| formula | symmetry | system | functional | remark | result |
|---|---|---|---|---|---|
| AlB2-type B2V | P6/mmm | B_i diffusion, path: the easiest | r2SCAN on a learned potential's paths | - | migration barrier 0.16 eV |
| rock-salt MgO | - | P_i diffusion, q = -1 | RPA+ on r2SCAN's orbitals | this method missed its lab check | migration barrier (in all three dimensions) 1.26 eV |
| rutile O2Ti | P42/mnm | F_i diffusion, q = -1 | hybrid DFT (HSE06) | In r2SCAN a form with the displaced host atom further from the guest, or the host further rearranged, lies up to 0.2 eV below the lowest compact form | migration barrier (along [0 0 1]) 0.30 eV |
| GeO2 | - | O migration by the vacancy mechanism, rutile, charge +2 | hybrid DFT (HSE06) | not checked against measurements | migration barrier (one hop, over the second shortest distance, 2.68 Å) 1.72 eV |
| Bi2OSe2 | P4/nmm | Bi migration by the vacancy mechanism, charge: 3, path: the easiest | HSE06 on a learned potential's paths | - | migration barrier 0.74 eV |
| AlAs | - | P migration by the interstitial mechanism, zinc-blende, charge -1 | DFT (r2SCAN) | - | migration barrier (in all three dimensions) 1.02 eV |
| zinc-blende GaP | - | Be_i diffusion, q = +2 | RPA+ on HSE06's orbitals | - | migration barrier (in all three dimensions) 0.96 eV |
| diamond-cubic Si | Fd-3m | diffusion of silicon-site bismuth via silicon vacancies, q = +1 | hybrid DFT (HSE06) | r2SCAN's barrier changed by -0.30 eV from the smaller supercell to the larger, so it may not be converged in the cell's size; In r2SCAN, at the lowest form, the triplet lies only +0.11 eV from the closed shell before it relaxes, and it has a path only in the smaller cell | migration barrier (in all three dimensions) 1.66 eV |